DFT results

When Pt2MnZr [P4/mmm, No. 123] is calculated with PBEsol+DMFT, the largest lasting moment of a d shell in the paramagnet is 2.997 μB and the largest instantaneous moment of a d shell is 3.289 μB. We ran PBEsol+DMFT on Zn substituting for Al in ZrIrNiAl [F-43m] (1 in 8) and found that its largest lasting moment of a d shell in the paramagnet is 0.128 μB and its largest instantaneous moment of a d shell is 1.018 μB. When Co5W [Amm2, No. 38] is calculated with PBEsol+DMFT, the largest lasting moment of a d shell in the paramagnet is 0.625 μB, the largest instantaneous moment of a d shell is 1.596 μB and the mass enhancement of the quasiparticles is 1.873. When AlCoIrV [F-43m, No. 216] is calculated with PBEsol+DMFT, the largest lasting moment of a d shell in the paramagnet is 1.230 μB and the largest instantaneous moment of a d shell is 1.854 μB. When MnZr3O [Pm-3m, No. 221] is calculated with PBEsol+DMFT, the largest lasting moment of a d shell in the paramagnet is 3.593 μB and the largest instantaneous moment of a d shell is 3.746 μB. When MoVS2Se2 [R3m, No. 160] ((0001) in-plane biaxial strain of -2.4%) is calculated with PBEsol+DMFT, the largest lasting moment of a d shell in the paramagnet is 0.456 μB, the largest instantaneous moment of a d shell is 1.829 μB and the mass enhancement of the quasiparticles is 1.441. We ran PBEsol+DMFT on a neutral Sc vacancy defect (VSc) (13-fold site) in GaCo2Sc3 [P4/mmm, No. 123] (simulation box of 24 atoms) and found that its largest lasting moment of a d shell in the paramagnet is 0.260 μB and its largest instantaneous moment of a d shell is 1.441 μB. We ran PBEsol+DMFT on Mn3Cu [Pmmn] and found that its largest lasting moment of a d shell in the paramagnet is 1.064 μB, its largest instantaneous moment of a d shell is 2.328 μB and its mass enhancement of the quasiparticles is 2.189. We ran PBEsol+DMFT on the (10-10) surface of rhombohedral Ni3Se2 [R32] (5.1 Å film) and found that its largest lasting moment of a d shell in the paramagnet is 0.277 μB, its largest instantaneous moment of a d shell is 1.046 μB and its mass enhancement of the quasiparticles is 1.865. When Co4NiTi [F-43m, No. 216] (lattice parameters set to TiIrCo4 values) is calculated with PBEsol+DMFT, the largest lasting moment of a d shell in the paramagnet is 0.597 μB, the largest instantaneous moment of a d shell is 1.621 μB and the mass enhancement of the quasiparticles is 2.073. We ran PBEsol+DMFT on tetragonal iron disilicide and found that its largest lasting moment of a d shell in the paramagnet is 0.195 μB and its largest instantaneous moment of a d shell is 1.573 μB. We ran PBEsol+DMFT on Co6ZrP4 [P-6m2, No. 187] ((10-10) in-plane biaxial strain of +2.4%) and found that its largest lasting moment of a d shell in the paramagnet is 0.201 μB, its largest instantaneous moment of a d shell is 1.393 μB and its mass enhancement of the quasiparticles is 1.405. We ran PBEsol+DMFT on VYSe4 [I41/a, No. 88] and found that its largest lasting moment of a d shell in the paramagnet is 0.091 μB and its largest instantaneous moment of a d shell is 1.779 μB. We ran PBEsol+DMFT on Ti2CrIr2NiAl2 [P-4m2] and found that its largest lasting moment of a d shell in the paramagnet is 1.515 μB, its largest instantaneous moment of a d shell is 2.409 μB and its mass enhancement of the quasiparticles is 2.202. When Mn2Ti2CSi2 [I4/mmm] is calculated with PBEsol+DMFT, the largest lasting moment of a d shell in the paramagnet is 0.721 μB, the largest instantaneous moment of a d shell is 1.963 μB and the mass enhancement of the quasiparticles is 1.774. When TiNbN [P4/nmm, No. 129] is calculated with PBEsol+DMFT, the largest lasting moment of a d shell in the paramagnet is 0.094 μB, the largest instantaneous moment of a d shell is 1.638 μB and the mass enhancement of the quasiparticles is 1.156. We ran PBEsol+DMFT on Ni3La4CO7 [Immm, No. 71] (two widely spaced dopants) and found that its largest lasting moment of a d shell in the paramagnet is 0.606 μB and its largest instantaneous moment of a d shell is 1.080 μB.